Calculated properties

r2SCAN+rVV10 predicts that tetragonal GaRbF4 (space group P4/mbm, #127) has a formation energy from the elements of -3.1 eV atom⁻¹.
r2SCAN+D4 gives rhombohedral Zr2AsTe2 (space group R-3m, #166) a formation energy from the elements of -1.2 eV atom⁻¹.
DFT (r2SCAN) predicts that cubic Bi4Pt3Th3 (space group I-43d, #220) has a formation energy from the elements of -1.0 eV atom⁻¹.
optB86b-vdW predicts that 3R-NbSe2 (space group R3m) has a formation energy from the elements of -0.9 eV atom⁻¹.
DFT (r2SCAN) gives KCu4Se4 (space group Cmmm) a formation energy from the elements of -0.4 eV atom⁻¹.
DFT (r2SCAN) gives rhombohedral ordered Sr0.2Ca0.8O (space group R-3m, #166) a formation energy from the elements of -3.2 eV atom⁻¹.
r2SCAN+rVV10 predicts that CsMn4As3 (space group P63/mmc) has a formation energy from the elements of -0.5 eV atom⁻¹.
r2SCAN+U predicts that hexagonal TlCoCl3 (thallium cobalt trichloride) (space group P63/mmc, #194) has a formation energy from the elements of -1.1 eV atom⁻¹.
PBE+U predicts that MnNbO4 (space group I41md) has a formation energy from the elements of -2.6 eV atom⁻¹.
r2SCAN+D4 predicts that orthorhombic C3SeCl (space group Pma2, #28) has a formation energy from the elements of 0.3 eV atom⁻¹.
DFT (r2SCAN) gives cubic SnRh2Mg (space group Fm-3m, #225) a formation energy from the elements of -0.7 eV atom⁻¹.
DFT (r2SCAN) gives monoclinic Fe2SbTe3 (space group Pm, #6) a formation energy from the elements of 0.0 eV atom⁻¹.